compound, symmetry, functional, result
NiHo2Ge6, No. 38, r²SCAN, ħΩ_p 4.1 eV; ⟨v_F²⟩^(1/2) 0.77 ×10⁶ m/s; ω_log 12 meV; Allen–Dynes root-mean-square phonon frequency ω_2 14 meV; electron-phonon coupling constant λ times mean square phonon energy 100 meV²; phonon energy at 50% of the integrated e-ph coupling strength λ 12 meV
WAl12, Im-3, PBEsol+SOC, ħΩ_p 3.5 eV; ⟨v_F²⟩^(1/2) 0.52 ×10⁶ m/s; ω_log 25 meV; Allen–Dynes root-mean-square phonon frequency ω_2 29 meV; electron-phonon coupling constant λ times mean square phonon energy 260 meV²; phonon energy at 50% of the integrated e-ph coupling strength λ 28 meV
RhNiP, No. 129, r²SCAN, ħΩ_p 3.2 eV; ⟨v_F²⟩^(1/2) 0.63 ×10⁶ m/s; DOS at E_F summed over both spin channels 0.12 per eV per atom; electron–phonon coupling constant λ 0.16; λ_tr 0.18; median phonon energy weighted by α_tr²F(ω)/ω 14 meV
Rh2Lu Laves phase, -, r²SCAN, ħΩ_p 3.9 eV; ⟨v_F²⟩^(1/2) 0.44 ×10⁶ m/s; DOS at E_F summed over both spin channels 0.49 per eV per atom; electron–phonon coupling constant λ 0.33; λ_tr 0.34; median phonon energy weighted by α_tr²F(ω)/ω 14 meV